{"formula": "CsNaO4Os", "sg": "I-4", "xc": "MACE-MPA-0 (machine-learned potential)", "V/N [A^3/atom]": 24}